Simulation summary

Ti4RuPd [P4/mmm], -2% biaxial strain in the (001) plane by r²SCAN → lowest optical-branch frequency at the BZ center (negative for an imaginary mode) 104.8 cm^-1
cubic KTaO3, +3.6% shear strain between [001] and [110] by r²SCAN (remark: doubtful: two programs disagree under PBEsol) → lowest optical-branch frequency at the BZ center (negative for an imaginary mode) -54.47 cm^-1
Ca2HfZrSbP3 [Pm], +1% biaxial strain in the (001) plane, other dimensions held by GGA-PBEsol → lowest optical-branch frequency at the BZ center (negative for an imaginary mode) 81.04 cm^-1
CsI2 [C2/m], +6.75% shear strain between [010] and [100] by GGA-PBEsol → lowest optical-branch frequency at the BZ center (negative for an imaginary mode) 11.19 cm^-1, mean high-frequency relative permittivity 4.612, isotropically averaged refractive index n(λ → ∞) 2.147